Simulation summary

Task: estimate the r2SCAN+rVV10 result for HgAsP [R3m].
Answer: phonon free energy at 50 K 26 meV/atom, phonon free energy at 100 K 16 meV/atom, phonon free energy at 200 K -15 meV/atom, phonon free energy at 298 K -57 meV/atom, phonon free energy at 600 K -227 meV/atom and phonon free energy at 1000 K -513 meV/atom